According to r2SCAN+rVV10, the 99Ru Mössbauer spectrum of RuBr3 (Pmmn) has a Ru isomer shift δ (vs. Ru metal) of -0.65 mm/s, a ruthenium nuclear quadrupole coupling e²Qq of 1.24 mm/s, a principal EFG component Vzz at the Ru site of 16.1 ×10²¹ V/m² and a (Vxx − Vyy)/Vzz at the Ru site of 0.02.

According to r2SCAN+rVV10, C8HN4O2Rb (P21/c, No. 14) has a principal EFG component Vzz at the Rb site of -1.28 ×10²¹ V/m², a (Vxx − Vyy)/Vzz at the Rb site of 0.93, an unsigned quadrupole coupling constant (QCC) of Rb of 4.13 MHz, a frequency of the uppermost Rb NQR line of 2.35 MHz, a principal EFG component Vzz at the H site of 3.36 ×10²¹ V/m² and a (Vxx − Vyy)/Vzz at the H site of 0.13.